r2SCAN+rVV10 predicts that I8 In1 Rb3 Tl4 [No. 166] has a dNN(Tl–I) of 3.49 Å, a dNN(In–I) of 3.53 Å and a dNN(Rb–I) of 3.59 Å.
HSE06+BSE predicts that CdGeTeO6 [P312] has an index of refraction n at a wavelength of 589 nm accounting for electron-hole attraction of 1.997.
r²SCAN predicts that Ca1 Ge3 Te4 [No. 6] has an E_f of -0.46 eV per atom.
r2SCAN+rVV10 predicts that Sr2ZnSnSe5 [Cmc21] has an energy above the convex hull of 37 meV/atom, a cohesive energy of 3.86 eV per atom, a mass per unit volume of 5.35 g/cc and a formation enthalpy with spin-orbit coupling of -1.353 eV per atom.
r²SCAN gives O3 Ra1 Tl1 [No. 221] an E_f of -1.44 eV per atom.
r²SCAN predicts that Cu1 O1 Pb1 Se1 [No. 139] has a lowest plasma energy ħω_p over all polarisations of 0.66 eV, an Ep,mid/Ep,max of the three principal plasma energies of 1, a planar-surface αs of 63 %, a plasmonic quality factor −ε1/ε2 at 555 nm of 0.00 and a reflectance R at λ = 555 nm of 26 %.
r2SCAN+U predicts that Cl6 Rb1 Tl1 U1 [No. 163] has a volume of 37.3 Å³ per atom.
r2SCAN+rVV10 predicts that K2 Se4 Sn1 U1 [No. 10] has a volume of 29.9 Å³ per atom.
r²SCAN gives VMo7 [R-3m] an energy width ΔE of the hyperbolic window of 0.00 eV and a mean imaginary dielectric constant ε₂ due to interband transitions at wavelengths of 800 to 2500 nm of 28.
r²SCAN predicts that Pd6 Tl1 V1 [No. 123] has a plasma frequency of 3.20 eV, an rms band velocity at the Fermi level of 3.17 ×10⁵ m/s, a ρλ of 18.2 ×10⁻¹⁶ Ω m², a smallest intraband plasma frequency of 1.71 eV, a maximum plasma frequency of 3.72 eV and a ρ0λ along the best axis of 14.0 ×10⁻¹⁶ Ω m².
PET-MAD-S 1.6 (machine-learned potential) gives SnHg3S4 [P-43m] a lowest zone-center optical phonon frequency (negative if imaginary) of 24.34 cm-1.
r²SCAN gives MgGeSbAs [P1] an E_f of -0.17 eV per atom.
r2SCAN+rVV10 predicts that GeSi2As3 [C2/m] has an overall nucleus-to-nucleus thickness of the 2D sheet of 4.76 Å, a bulk interlayer spacing of 6.92 Å and a closest atomic contact between neighboring layers of 3.66 Å.
r²SCAN gives Au3 Ba2 Bi1 Ga4 [No. 115] a barium electric field gradient (Vzz) of -4.17 ×10²¹ V/m², an EFG asymmetry parameter η at the Ba site of 0.53, a Ba quadrupolar coupling constant CQ (absolute value) of 23.8 MHz, a highest nuclear quadrupole resonance frequency of barium of 12.5 MHz, a bismuth electric field gradient (Vzz) of -55.3 ×10²¹ V/m² and an EFG asymmetry parameter η at the Bi site of 0.00.
r2SCAN+rVV10 with HSE06 band edges predicts that the cubic Na₂S (111)/cubic GaP (111)B heterointerface has a valence band offset ΔEv (positive if lower in GaP) of -1.04 eV and a conduction band offset ΔEc (positive if lower in GaP) of 0.33 eV.
r²SCAN predicts that Ca1 Ga1 N1 [No. 129] has a reflectance at 450 nm of 24 %, a reflectance at 550 nm of 29 %, a reflectance at 633 nm of 49 % and a reflectance at 650 nm of 52 %.
r²SCAN gives Al2 Mg1 O16 Si6 [No. 1] an elastic constant C44 of 34.5 GPa, an elastic constant C55 of 35.3 GPa, an elastic constant C66 of 36.0 GPa, an elastic constant C14 of 17.8 GPa, an elastic constant C15 of 8.8 GPa and an elastic constant C16 of -4.2 GPa.
r2SCAN+rVV10 gives Ag1 F6 H2 [No. 12] an energy above the convex hull of 56 meV/atom, a cohesive energy of 2.69 eV per atom and a mass per unit volume of 3.66 g/cc.
r²SCAN predicts that N6 Pa2 Sr3 Zr1 [No. 12] has a real part of the dielectric constant at a wavelength of 633 nm of 5.0 and an ε″(633 nm) of 2.4.
r²SCAN gives Au1 Pd1 Pu1 Rh1 [No. 47] a DOS(EF) (with SOC) of 0.34 per eV per atom.
r²SCAN gives the (1 2 -2) surface plane of Cu3 Nb2 O8 [No. 2] (terminated by CuO₃ over CuNb₂O₂, from the bulk band edges) a surface ionization energy of 6.35 eV.
LAK predicts that the Ge_{C} defect (next to 3 Hf and 3 V) in C3 Hf2 V1 [No. 164] (1 in 12) has a mean density of states in a window of roughly ±0.4 eV centred on EF of 0.320 states/eV per atom.
r²SCAN gives Lu1 N2 Y1 [No. 166] an electron effective mass mn* (density of states) of 0.59 m₀, a Nc at 300 K of 1.1e+19 cm^-3, a mh of 0.48 m₀, a density of states effective mass of holes of 1.1 m₀, an effective density of states in the valence band at 300 K of 3.1e+19 cm^-3 and an E(VB) − E(VB−1) of 0.00 eV.
r2SCAN+rVV10 predicts that P6/mmm TiB2(10-11) on P-3m1 Sc2C(0001) has an interfacial work of separation of 3.63 J/m², a shortest interatomic distance across the interface of 2.44 Å and a V_CPD of 0.38 eV.